Calculated properties

Calculations on InTaO4 (Pnc2) with r²SCAN yield a computed E_g (nonpolar reference) of 2.98 eV.